DFT results

Q: What does r²SCAN+rVV10 give for C12H16N2NiO8 [P-1]?
A: The opposite-spin valence band edge below the VBM is 0.42 eV and the fully spin-polarised energy range at the bottom of the conduction band is 0.02 eV.